Computed values

TaSi [I41md, No. 109] was studied in TM, where its unit cell volume (Z = 4) equals 133.4 Å³.
Within GFN1-xTB (tight binding), TiS2 [P63/mmc] (remark: doubtful: it relaxed to a cell whose proportions differ from the given one's by over 8%) is found to have a unit cell volume (6 atoms) of 102.4 Å³ and a volume per atom of 17.06 Å³.
Within PBE+D3(BJ), WReSe2Te2 [P3m1] is found to have a unit cell volume of 130.3 Å³ and a number of formula units Z of 1.
Within MACE-MPA-0 (machine-learned potential), GaInCu2O4 [P-3m1, No. 164] is found to have a unit cell volume (8 atoms) of 103.6 Å³.
V3Mn2O8 [P63, No. 173] was studied in HSE06, where its unit cell volume equals 288.3 Å³ and its number of formula units Z equals 2.
Within PET-MAD-S 1.6 (machine-learned potential), Bi2Sb2STe5 [Cm, No. 8] is found to have a unit cell volume (20 atoms) of 678.0 Å³ and a volume per atom of 33.90 Å³.
Nb4Ta4SiCN4 [C222, No. 21] was studied in MACE-MPA-0 (machine-learned potential), where its unit cell volume equals 363.9 Å³, its number of atoms in the cell equals 28 and its volume per atom equals 12.99 Å³.
half-Heusler HfCoBi [F-43m] was studied in PBEsol, where its unit cell volume (12 atoms) equals 228.8 Å³ and its volume per atom equals 19.06 Å³.
BeMnGeSiAs4 [I-4, No. 82] was studied in r2SCAN, where its unit cell volume (16 atoms) equals 340.0 Å³.
Within WC, alpha-quartz SiO2 is found to have a unit cell volume of 116.5 Å³ and a number of atoms in the cell of 9.
Within MACE-MPA-0 (machine-learned potential), Ti2SbS [R3m, No. 160] is found to have a unit cell volume (hexagonal axes, Z = 3) of 208.8 Å³.
Fe2P-type Pd2Ge was studied in r2SCAN, where its unit cell volume equals 135.3 Å³, its number of atoms in the cell equals 9 and its volume per atom equals 15.04 Å³.
PbMg2Se3 [C2/m, No. 12] was studied in revTPSS, where its unit cell volume (12 atoms) equals 279.6 Å³.
Within PBEsol, Ni6Fe5Mn [Cmmm, No. 65] is found to have a unit cell volume of 259.5 Å³, a number of atoms in the cell of 24 and a volume per atom of 10.81 Å³.
HgCuSbSe2S [Cmc21, No. 36] was studied in r2SCAN+rVV10, where its unit cell volume equals 584.6 Å³, its number of formula units Z equals 4 and its volume per atom equals 24.36 Å³.
Within PBEsol, TaTiN2 [Imm2] is found to have a unit cell volume (Z = 2) of 80.56 Å³.
Within r2SCAN+rVV10, C8H10Cl2MnN4O2 [C2/c, No. 15] is found to have a unit cell volume of 1144 Å³ and a number of formula units Z of 4.
Within PET-OMAD-S (machine-learned potential), Cu2ZnSiSe2Te2 [Fmm2] is found to have a unit cell volume of 748.4 Å³ and a number of atoms in the cell of 32.
ZnGeSe3 [R-3, No. 148] was studied in r2SCAN+D3(BJ), where its unit cell volume (hexagonal axes, 30 atoms) equals 672.2 Å³.
SnSc2P [R-3m, No. 166] was studied in r2SCAN, where its unit cell volume (hexagonal axes, Z = 3) equals 260.4 Å³.
Ca2AlNbO6 [R3] was studied in r2SCAN, where its unit cell volume (hexagonal axes) equals 362.7 Å³, its number of atoms in the cell equals 30 and its volume per atom equals 12.09 Å³.
W5Be4B2 [I4/mmm] was studied in r2SCAN, where its unit cell volume (Z = 2) equals 247.9 Å³ and its volume per atom equals 11.27 Å³.
Within r2SCAN+D3(BJ), C4H9PO4S [Pc, No. 7] is found to have a unit cell volume of 404.4 Å³, a number of atoms in the cell of 38 and a volume per atom of 10.64 Å³.
Within optPBE-vdW, Mo4VRu [P4/mmm] is found to have a unit cell volume of 91.49 Å³, a number of formula units Z of 1 and a volume per atom of 15.25 Å³.